DFT results

Formula & Symmetry & Method & Result \\
\hline
Y$_{3}$Ir$_{3}$Ga & #63 & DFT (r2SCAN) & states at the Fermi level per eV per atom of its element (Y 4d) 0.52; states at the Fermi level per eV per atom of its element (Ir 5d) 0.38; states at the Fermi level per eV per atom of its element (Ga 4s) 0.053; states at the Fermi level per eV per atom of its element (Ga 4p) 0.30 \\
ScPdP & #11 & DFT (r2SCAN) & states at the Fermi level per eV per atom of its element (Sc 3d) 0.22; states at the Fermi level per eV per atom of its element (Pd 4d) 0.097; states at the Fermi level per eV per atom of its element (P 3p) 0.078 \\
Sr2CuH6 & I4/mmm & DFT (r2SCAN) & states at the Fermi level per eV per atom of its element (Sr 4d) 0.15; states at the Fermi level per eV per atom of its element (Cu 3d) 0.29; states at the Fermi level per eV per atom of its element (H 1s) 0.076 \\
FeRh8Pt2 & C2/m & DFT (r2SCAN) & states at the Fermi level per eV per atom of its element (Fe 3d) 0.50; states at the Fermi level per eV per atom of its element (Rh 4d) 1.22; states at the Fermi level per eV per atom of its element (Pt 5d) 0.91 \\
MgPd$_{5}$Al$_{6}$ & #65 & DFT (r2SCAN) & states at the Fermi level per eV per atom of its element (Pd 4d) 0.15; states at the Fermi level per eV per atom of its element (Al 3p) 0.27 \\
PdZr$_{3}$S$_{6}$ & #148 & DFT (r2SCAN) & states at the Fermi level per eV per atom of its element (Pd 4d) 0.36; states at the Fermi level per eV per atom of its element (Zr 4d) 0.14; states at the Fermi level per eV per atom of its element (S 3p) 0.064 \\
V$_{3}$AlH$_{3}$ & #223 & DFT (r2SCAN) & states at the Fermi level per eV per atom of its element (V 3d) 0.71; states at the Fermi level per eV per atom of its element (Al 3p) 0.086; states at the Fermi level per eV per atom of its element (H 1s) 0.006 \\
SrY$_{3}$Rh$_{8}$ & #160 & DFT (r2SCAN) & states at the Fermi level per eV per atom of its element (Sr 4d) 0.21; states at the Fermi level per eV per atom of its element (Y 4d) 0.31; states at the Fermi level per eV per atom of its element (Rh 4d) 0.61 \\